Computed values

At the r2SCAN+rVV10 level, a nanosheet of InNbO3 (indium niobium oxide) [R-3] (4L) shows an energy of cleavage of 0.30 J/m2.
According to rVV10, a nanosheet of neodymium tritelluride [Cmcm] (2L) (remark: doubtful) has an energy of cleavage of 0.46 J/m2.
At the r2SCAN+rVV10 level, a nanosheet of cadmium dibromide [R-3m] (4L) shows an energy of cleavage of 0.21 J/m2.
At the r2SCAN+D3(BJ) level, a nanosheet of BiScTe3 (bismuth scandium telluride) [R3m] (2L) (remark: doubtful) shows an energy of cleavage of 0.40 J/m2.